DFT results

| Compound | Symmetry | Case | Method | Remark | Result |
|---|---|---|---|---|---|
| GaV₄C₂As | P-6m2 | - | DFT-LDA | doubtful: it includes the strain energy of another functional's geometry | ΔHf -0.6 eV atom⁻¹ |
| amorphous 70.1ZnO-20.1In₂O₃-9.7Al₂O₃ (mol%) | - | - | r2SCAN+rVV10 | a learned potential made the glass | mass density (ρ) 5.62 g/cm3 |
| TaON(100) with a ScB₁₂(100) overlayer | - | - | r2SCAN+rVV10 with HSE06 band edges | this method failed a lab check: a barrier's change between two metals on one substrate | Schottky barrier height for electrons 0.448 eV; Schottky barrier height for holes 2.63 eV |
| Rb3KI4 | Cmmm | -3% biaxial strain in the (001) plane | DFT (PBEsol) | - | softest optical mode frequency at q = 0 (negative if unstable) 17.26 cm-1; average high-frequency dielectric constant 2.948; static refractive index n(0) averaged over directions 1.717 |
| hafnon (hafnium silicate) | - | B_Si-Hᵢ | hybrid DFT (HSE06) | shallow levels aren't counted | highest charge state in which the defect is stable 1 e; minimum stable defect charge q -2 e |
| V2H | I41/amd | - | DFT (r2SCAN) | - | ρ × λ (worst axis) 10.1 ×10⁻¹⁶ Ω m² |
| V₃Ba₅O₁₂F apatite | - | point defect F_O, Wyckoff 12i, at 0.09 0.35 0.58 in direct coordinates | r2SCAN with HSE06 band edges | further charges may be stable | emission linewidth at 300 K for hole capture by the 0 charge state 0.75 eV |
| InNiCo₂N | P4/mmm | - | DFT (r2SCAN) | - | volume dependence of the magnetic moment, ∂ln m/∂ln V 1.15; bulk modulus 201 GPa |
| KReO4 | I41/a | - | DFT (r2SCAN) | - | Frohlich constant for electrons 6.90; Frohlich coupling strength for holes 10.1; mean polar LO phonon energy 33 meV |
| S-terminated Ti₂SC(0001)/RuAl(110) interface | - | - | r2SCAN+rVV10 | - | interfacial cleavage energy 2.22 J m⁻²; min(W_sep, 2γ_metal) 2.22 J m⁻²; angle of contact 100 degrees; metal–substrate distance 2.01 Å |
| C₁₁H₉F₂NO₃ | P2₁ | - | r2SCAN+rVV10 | - | E(VB) − E(VB−1) 0.00 eV |
| Cu₂SiS₃ | Imm2 | biaxially strained by -0.75% in the (010) plane | MS0 | - | strain energy per atom 1.500 meV atom⁻¹; ⟨σ∥⟩ (tension positive) -1.149 GPa |
| Nb (niobium) | - | - | LDA (VWN) | - | density of states within about 0.4 eV of the Fermi energy 1.421 states/eV per atom |
| Mn₂AgLaSr₃O₉ | P321 | - | DFT (r2SCAN) | - | calculated Eg (direct) 2.05 eV |
| C₁₀H₁₀O₆ | P-1 | - | r2SCAN+rVV10 and r2SCAN | - | Frohlich coupling strength for holes 3.16; mean polar LO phonon energy 77 meV |
| AlNi₃La₂Si₄ | P-4m2 | - | DFT (r2SCAN) | - | g(EF) 0.39 per eV per atom |
| MoMn | Pm-3m | double counting: fixed, bands: r2scan, kelvin: 600 | r2SCAN+DMFT at 600 K with a fixed double counting | - | magnetic-ion share of the DMFT DOS at the gap edge where that share is smaller (0 if gapless or if a wide band sets the gap) 0.00 % |
| RbHgBiCl6 | P312 | - | hybrid DFT (HSE06) | - | calculated energy gap 4.1 eV |
| BaSe₂ (barium diselenide) | C2/c | point defect As_Se, under the most favorable growth conditions for the defect | r2SCAN+rVV10 with HSE06 band edges | - | formation energy with the Fermi level at midgap 1.64 eV |
| Bi₂BaTe₄ | Cmcm | - | r2SCAN+rVV10 | - | average partial charge on barium by Bader partitioning 1.41 e; average partial charge on bismuth by Bader partitioning 0.87 e; average partial charge on tellurium by Bader partitioning -0.79 e |
| Sc₃Se₂S₂ | C2/m | (201) surface | r2SCAN+rVV10 | - | γ_surf 0.7 J m⁻² |
| AlGaO₃ | R32 | point defect N_O, Wyckoff 9e, fractional coordinates (0.71, 0, 0.5), defect formation energy minimized over allowed chemical potentials | r2SCAN with HSE06 band edges | further charges may be stable | formation energy at the VBM for charge state +3 -0.79 eV; formation energy at the VBM for charge state +2 0.27 eV; formation energy at the VBM for charge state +1 1.54 eV; formation energy at the VBM for charge state 0 2.85 eV; formation energy at the VBM for charge state -1 5.46 eV |
| RhLaTeO₆ | P-31c | - | DFT (r2SCAN) | - | average electron effective mass 3.80 m_e |
| Cd₇Mg₈AgTe₁₆ | Pm | (001) surface | RPBE | - | adsorption energy of intact H₂O (RPBE) -0.09 eV |